First-principles data

Compound & Symmetry & Functional & Remark & Result \\
\hline
HP3-SiS$_{2}$ & - & r2SCAN & - & total magnetic moment per formula unit 0.00 μB \\
Bi$_{2}$Sn$_{2}$Te$_{2}$Se$_{3}$ & P$\bar{3}$m1 & HSE06+D3 & - & magnetic moment 0.00 μB per formula unit \\
NaDyO$_{2}$ & C2/c & r2SCAN & 4f moments left out & magnetic moment 0.00 μB/formula unit \\
Hg$_{3}$Se$_{2}$F$_{2}$ & I2$_{1}$3 & r2SCAN+D4 & - & total magnetic moment per formula unit 0.00 μB \\
half-Heusler GdAuPb & - & r2SCAN & - & net moment m per formula unit 0.00 Bohr magnetons \\
CsCN & R3m & PBE & - & magnetic moment 0.00 μB/formula unit \\
NaSrCeBr$_{6}$ & P$\bar{3}$1c & r2SCAN+U & - & net moment per formula unit 1.00 μB \\
ZrTa$_{2}$C & P4/nmm & r2SCAN & - & total magnetic moment 0.00 μB/formula unit \\
Co$_{5}$As & Cmmm & rMS-RPBEl & another spin order may be lower & magnetic moment 6.68 μB/formula unit \\
Cu$_{2}$BeSiTe$_{3}$Se & P1 & r2SCAN & - & total magnetic moment per formula unit 0.00 μB \\
Ge$_{19}$S$_{22}$ & Amm2 & r2SCAN+D4 & - & total magnetic moment 0.00 μB per formula unit \\
Mg$_{2}$MnPd$_{3}$ & P$\bar{3}$m1 & r2SCAN & not the ground state & magnetic moment 4.57 μB per formula unit \\
NaAu5 & P6/mmm & r2SCAN & - & total magnetic moment per formula unit 0.00 μB \\
MnPd & P$\bar{6}$m2 & RPBE & not the ground state & net moment m per formula unit 4.39 Bohr magnetons \\
Rb$_{2}$HgZnP$_{2}$ & Imm2 & r2SCAN+rVV10 & - & total spin moment per formula unit 0.00 μB \\
Cu$_{2}$FeSnS$_{4}$ & I$\bar{4}$2m & PBEsol & other calculations of this phase find no net moment & magnetic moment 3.90 μB/formula unit \\
ZrVF$_{6}$ & Fm$\bar{3}$m & r2SCAN+rVV10 & - & net moment 0.00 μB/formula unit \\
Sn$_{2}$GeF$_{8}$ & C2/m & r2SCAN+rVV10 & - & magnetic moment 0.00 μB per formula unit \\
CaMg$_{2}$F$_{6}$ & P4$_{2}$/mnm & r2SCAN & - & magnetic moment 0.00 μB per formula unit \\
Ru$_{3}$Co$_{2}$Ni & P4/mmm & PBE & another spin order may be lower & net magnetic moment 3.65 μB/formula unit \\
Nb$_{5}$Co$_{3}$ & Im$\bar{3}$m & PBEsol & - & net moment m per formula unit 3.89 Bohr magnetons \\
ScTiAs & I4/mmm & r2SCAN & - & magnetic moment 0.00 μB per formula unit \\
Na$_{2}$Sc$_{6}$Hf$_{3}$N$_{6}$ & P6$_{3}$/mmc & r2SCAN+rVV10 & the magnetic order is undecided & total magnetic moment 0.00 μB per formula unit \\
In$_{2}$CoAu$_{3}$Sn$_{3}$ & P3m1 & r2SCAN & not the ground state & magnetic moment 2.15 μB/formula unit \\
MnCoIrGe & F$\bar{4}$3m & r2SCAN & - & net moment per formula unit 5.02 μB \\
Ba5Fe11O20(BO3) & P1 & r2SCAN & - & net moment m per formula unit 5.00 Bohr magnetons \\
NiAl(OH)$_{6}$ & P1 & r2SCAN+U+rVV10 & - & net magnetic moment 0.00 μB per formula unit \\
Ru$_{2}$WO$_{6}$ & P2$_{1}$/c & r2SCAN & - & magnetic moment 2.00 μB per formula unit \\
Ca$_{2}$N & R$\bar{3}$m & r2SCAN+rVV10 & - & net magnetic moment 0.00 μB/formula unit \\
HfV$_{2}$TiO$_{8}$ & Pmmm & PBE & another spin order may be lower & net magnetic moment 2.00 μB/formula unit \\
La$_{6}$Zr$_{8}$F$_{47}$ & C2 & r2SCAN & - & net moment m per formula unit 0.00 Bohr magnetons \\
Cr5Co7Ga4 & P-43m & r2SCAN & - & total spin moment 9.34 μB/formula unit \\